Computed values

amorphous SiAlSrON (24.3 at.% Si, 10.7 at.% Al, 1.8 at.% Sr, 56.9 at.% O and 6.3 at.% N)
functional: HSE06 hybrid DFT
remark: a learned potential made the glass
computed bandgap with tail states: 4.853 eV

amorphous aluminum strontium silicon oxide (Sr/(Al+Sr+Si) = 0.25, Si/(Al+Sr+Si) = 0.06)
functional: HSE06 hybrid DFT
remark: a learned potential made the glass
computed bandgap with tail states: 5.047 eV